formula & space group & case & functional & result \\
\hline
rock-salt barium sulfide & - & at a temperature of 300 K & r2SCAN+rVV10 & ω at 50% κph accumulation (100 nm grains) 66 cm⁻¹; ω at 90% κph accumulation (100 nm grains) 115 cm⁻¹ \\
La2CoCrO6 & #148 & at a temperature of 600 K & r2SCAN+U & ω at 50% κph accumulation (100 nm grains) 102 cm⁻¹; ω at 90% κph accumulation (100 nm grains) 382 cm⁻¹ \\
Cu2MgSiTe3S & Cm & at 300 K & r2SCAN+rVV10 & ω at 50% κph accumulation (100 nm grains) 42 cm⁻¹; ω at 90% κph accumulation (100 nm grains) 90 cm⁻¹ \\
Sr6CaSn(BO3)6 & #148 & at a temperature of 300 K & r2SCAN & ω at 50% κph accumulation (100 nm grains) 53 cm⁻¹; ω at 90% κph accumulation (100 nm grains) 194 cm⁻¹ \\
Mn2TiS4 & #74 & at a temperature of 300 K & r2SCAN & ω at 50% κph accumulation (100 nm grains) 52 cm⁻¹; ω at 90% κph accumulation (100 nm grains) 153 cm⁻¹ \\
Sr7Mn4O15 & #14 & at a temperature of 600 K & r2SCAN+U & ω at 50% κph accumulation (100 nm grains) 54 cm⁻¹; ω at 90% κph accumulation (100 nm grains) 503 cm⁻¹ \\
HfNiSi & #216 & at a temperature of 600 K & r2SCAN & ω at 50% κph accumulation (100 nm grains) 80 cm⁻¹; ω at 90% κph accumulation (100 nm grains) 133 cm⁻¹ \\
tellurium trioxide & #182 & at a temperature of 600 K & r2SCAN & ω at 50% κph accumulation (100 nm grains) 128 cm⁻¹; ω at 90% κph accumulation (100 nm grains) 269 cm⁻¹ \\
Y3MnGaS7 & #173 & at a temperature of 600 K & r2SCAN & ω at 50% κph accumulation (100 nm grains) 45 cm⁻¹; ω at 90% κph accumulation (100 nm grains) 120 cm⁻¹ \\
Zn3Ga2Se6 & #146 & at a temperature of 300 K & r2SCAN & ω at 50% κph accumulation (100 nm grains) 45 cm⁻¹; ω at 90% κph accumulation (100 nm grains) 81 cm⁻¹ \\
BaSrMgAs2 & #36 & at a temperature of 300 K & r2SCAN+rVV10 & ω at 50% κph accumulation (100 nm grains) 50 cm⁻¹; ω at 90% κph accumulation (100 nm grains) 111 cm⁻¹ \\
BaP2O6 & P21/c & at 600 K & r2SCAN & ω at 50% κph accumulation (100 nm grains) 79 cm⁻¹ \\
Rb2Nb6VCl18 & #148 & at a temperature of 300 K & r2SCAN+U & ω at 50% κph accumulation (100 nm grains) 33 cm⁻¹; ω at 90% κph accumulation (100 nm grains) 143 cm⁻¹ \\
smithsonite (zinc carbonate) & - & at a temperature of 300 K & r2SCAN & ω at 50% κph accumulation (100 nm grains) 104 cm⁻¹; ω at 90% κph accumulation (100 nm grains) 256 cm⁻¹ \\
Mg2BN2Br & #15 & at a temperature of 600 K & r2SCAN & ω at 50% κph accumulation (100 nm grains) 110 cm⁻¹; ω at 90% κph accumulation (100 nm grains) 387 cm⁻¹ \\
monoclinic bismuth titanate & - & at a temperature of 300 K & r2SCAN & ω at 50% κph accumulation (100 nm grains) 59 cm⁻¹; ω at 90% κph accumulation (100 nm grains) 446 cm⁻¹ \\
NiGeTeO6 & #163 & at a temperature of 300 K & r2SCAN+U & ω at 50% κph accumulation (100 nm grains) 108 cm⁻¹; ω at 90% κph accumulation (100 nm grains) 283 cm⁻¹ \\
Fe3(BO3)2 & #58 & at a temperature of 600 K & r2SCAN+U & ω at 50% κph accumulation (100 nm grains) 88 cm⁻¹; ω at 90% κph accumulation (100 nm grains) 395 cm⁻¹ \\
AuAlSe2 & #72 & at a temperature of 300 K & r2SCAN+rVV10 & ω at 50% κph accumulation (100 nm grains) 58 cm⁻¹; ω at 90% κph accumulation (100 nm grains) 291 cm⁻¹ \\
Ag2Cu2TeO6 & #12 & at a temperature of 300 K & r2SCAN & ω at 50% κph accumulation (100 nm grains) 102 cm⁻¹; ω at 90% κph accumulation (100 nm grains) 230 cm⁻¹ \\
LuZnPO & R-3m & at 300 K & r2SCAN & ω at 50% κph accumulation (100 nm grains) 75 cm⁻¹; ω at 90% κph accumulation (100 nm grains) 141 cm⁻¹ \\
NaBaZrF7 & #62 & at a temperature of 300 K & r2SCAN & ω at 50% κph accumulation (100 nm grains) 52 cm⁻¹; ω at 90% κph accumulation (100 nm grains) 399 cm⁻¹ \\
Y2CBr2 & #166 & at a temperature of 300 K & r2SCAN+rVV10 & ω at 50% κph accumulation (100 nm grains) 77 cm⁻¹; ω at 90% κph accumulation (100 nm grains) 177 cm⁻¹ \\
K2Ta4O11 & R-3c & at 300 K & r2SCAN & ω at 50% κph accumulation (100 nm grains) 92 cm⁻¹; ω at 90% κph accumulation (100 nm grains) 366 cm⁻¹ \\